When barium carbonate (#11) is calculated with DFT (PBE), the volume of the unit cell is 330.2 Å³ and the number of atoms in the cell is 20.
We ran r2SCAN meta-GGA on Cu3Ag2In (C2) and found that its volume of the unit cell is 180.7 Å³ and its number of formula units Z is 2.
We ran DFT (PBEsol) on Ti3MoGe2 (#164) and found that its volume of the unit cell is 90.04 Å³ and its number of atoms in the cell is 6.
We ran DFT (PBE) on HfIrBe (#62) and found that its volume of the unit cell is 175.9 Å³ and its number of formula units Z is 4.
We ran PET-OMAD-S (machine-learned potential) on YSc2AlN4 (R3m) and found that its volume of the unit cell (hexagonal axes, Z = 3) is 268.6 Å³.
We ran r2SCAN meta-GGA on perovskite potassium zinc trifluoride and found that its volume of the unit cell is 66.25 Å³, its number of atoms in the cell is 5 and its volume per atom is 13.25 Å³.
We ran HSE06+D3(BJ) on BiSbSSe2 (#156) and found that its volume of the unit cell (5 atoms) is 129.9 Å³ and its volume per atom is 25.98 Å³.
When Ti5Tl (R32) is calculated with r2SCAN meta-GGA, the volume of the unit cell (hexagonal axes) is 324.4 Å³ and the number of formula units Z is 3.